formula & symmetry & method & elastic constant C12 [GPa] & elastic constant C13 [GPa] & elastic constant C33 [GPa] & elastic constant C44 [GPa] & largest spin moment on one atom [μB] & Poisson's ratio (Hill average) \\
\hline
FeCo2Sb & I4/mmm & DFT-PBEsol & 111.3 & 169.4 & 253.3 & 78.92 & 2.713 & 0.348 \\